compound & symmetry & system & method & remark & top optical phonon [cm⁻¹] \\
\hline
In$_{3}$AlAs$_{4}$ & I$\bar{4}$2m & - & HSE06 hybrid DFT & without LO-TO splitting & 343 \\
AgLaTe$_{2}$ & R$\bar{3}$m & - & PET-OMat-S+D3(BJ) (machine-learned potential) & without LO-TO splitting & 124 \\
Ir2NiGa & P4/mmm & - & r2SCAN meta-GGA & without LO-TO splitting & 253 \\
In2Ga2AsSb3 & Pmm2 & - & rev-vdW-DF2 & without LO-TO splitting & 250 \\
ScNiSi & Pnma & - & r2SCAN meta-GGA & without LO-TO splitting & 394 \\
CoGa$_{2}$TiO$_{6}$ & R3 & - & r²SCAN+U & without LO-TO splitting & 694 \\
Ca3SiO & Imma & +2% biaxial strain in the (001) plane, other dimensions held & r2SCAN meta-GGA & without LO-TO splitting & 375 \\
Rb$_{2}$TeCl$_{4}$I$_{2}$ & I4/m & - & DFT (PBEsol) & without LO-TO splitting & 258 \\
Cs$_{2}$AuCl & Fm$\bar{3}$m & - & HSEsol & without LO-TO splitting & 84 \\
Hf$_{2}$WN$_{3}$ & Immm & in the unit cell of Hf$_{2}$CrN$_{3}$ & DFT (PBEsol) & without LO-TO splitting & 586 \\
SrCaMgAsBi & Cmc2$_{1}$ & - & PET-OMAD-S (machine-learned potential) & without LO-TO splitting & 260 \\
HfZrV$_{2}$Ge$_{2}$ & I4mm & in the unit cell of HfZrNb$_{2}$Ge$_{2}$ & HSE06 hybrid DFT & without LO-TO splitting & 265 \\